First-principles data

With hybrid DFT (HSE06), we obtain for BaCu3AsS (P3m1) a calculated direct band gap of 1.79 eV.
Calculations on LiZnGe (No. 186) with PBE+D3(BJ) yield a DOS within ~0.2 eV of E_F of 0.298 states/eV per atom.